First-principles data

Crystal; Space group; Theory; Remark; Result
Ti2Ni3Si; P63/mmc; r2SCAN; -; unit-cell volume (Z = 2) 148.6 Å³
Y2Pt4PbGa; P-31m; r2SCAN; -; "unit-cell volume 477.1 Å³; number of formula units Z 3"
hexagonal Y3CdAlS7; No. 173; PET-MAD-S 1.6 (machine-learned potential); -; "unit-cell volume 511.3 Å³; number of atoms in the cell 24; volume per atom 21.30 Å³"
NaLi2Bi; Immm; SevenNet-0 (machine-learned potential); -; "unit-cell volume 172.5 Å³; number of formula units Z 2"
orthorhombic La4AsP2O; No. 63; r²SCAN+rVV10; -; unit-cell volume (Z = 4) 848.0 Å³
tetragonal NiCuAl2; No. 123; PET-OMat-S (machine-learned potential); -; unit-cell volume (Z = 1) 50.31 Å³
fcc Fe; Fm-3m; PBE; not the ground state; "unit-cell volume 42.22 Å³; number of atoms in the cell 4; volume per atom 10.55 Å³"
BiSbSe3; R3m; SevenNet-0+D3(BJ) (machine-learned potential); -; unit-cell volume (hexagonal axes, Z = 3) 410.6 Å³